DFT results

## CSn$_{2}$Ti$_{4}$ (I4/mmm, #139)
r2SCAN meta-GGA results
interband ε2 (3 eV): 18
interband ε2 (5 eV): 12

## Cu$_{2}$Mg$_{6}$Zn (Immm, #71)
r2SCAN meta-GGA results
interband ε2 (0.5 eV): 134
interband ε2 (0.75 eV): 120
interband ε2 (1 eV): 68
interband ε2 (1.25 eV): 46
interband ε2 (1.5 eV): 29
interband ε2 (2 eV): 14

## AuOSc$_{4}$Sn (Cmcm, #63)
r2SCAN meta-GGA results
interband ε2 (3 eV): 10
interband ε2 (5 eV): 6.6

## CuRhTa (Imm2, #44)
r2SCAN meta-GGA results
interband ε2 (0.5 eV): 18
interband ε2 (0.75 eV): 16
interband ε2 (1 eV): 16
interband ε2 (1.25 eV): 25
interband ε2 (1.5 eV): 28
interband ε2 (2 eV): 19